| formula | symmetry | functional | remark | result |
|---|---|---|---|---|
| InZnAu4Ca | I-4m2, #119 | HSE06 | - | volume of the unit cell (14 atoms) 275.1 Å³ |
| AlKGeO4 | P21, #4 | r²SCAN | - | volume of the conventional unit cell 423.4 Å³; number of formula units Z 4 |
| MgZnS2 | P3m1 | r²SCAN | - | cell volume V (4 atoms) 84.52 Å³ |
| Ga2SrP2 | R-3m, #166 | PBE | - | unit cell volume (hexagonal axes, Z = 3) 343.5 Å³ |
| CrTeBr | Pmmn, #59 | r2SCAN+rVV10 | - | volume of the conventional unit cell 158.3 Å³; number of atoms in the cell 6 |
| Mn2SiO4 | I-42d, #122 | r²SCAN | - | cell volume 342.4 Å³; number of atoms in the cell 28; volume per atom 12.23 Å³ |
| cubic GeTe | Fm-3m, #225 | SevenNet-l3i5 (machine-learned potential) | - | volume of the unit cell (8 atoms) 217.3 Å³; volume per atom 27.16 Å³ |
| zincblende CdS | - | r²SCAN | - | unit cell volume 203.1 Å³; number of atoms in the cell 8; volume per atom 25.39 Å³ |
| inverse spinel Fe2CoO4 | Imma, #74 | revPBE+D3 | D3 may have made this false | volume of the conventional unit cell (Z = 4) 287.3 Å³ |
| PbO | Pmn21, #31 | rev-vdW-DF2 | - | volume of the unit cell (4 atoms) 76.27 Å³; volume per atom 19.07 Å³ |
| ZnBa2O3 | C2/c, #15 | PBEsol | - | unit cell volume (48 atoms) 813.8 Å³ |
| AlV | P4/mmm, #123 | r²SCAN | - | cell volume 29.52 Å³; number of atoms in the cell 2 |
| TiNi2BiO6 | R3, #146 | r2SCAN+U+rVV10 | - | conventional cell volume (hexagonal axes, Z = 6) 665.4 Å³ |
| Co5IrWTa | Amm2, #38 | PET-OMat-S (machine-learned potential) | - | volume of the unit cell (Z = 2) 198.0 Å³ |
| SiS2 | P3221, #154 | HISS | - | cell volume (Z = 3) 191.8 Å³ |
| Pd11IrLa28 | Cm, #8 | r²SCAN | - | volume of the conventional unit cell 2458 Å³; number of formula units Z 2 |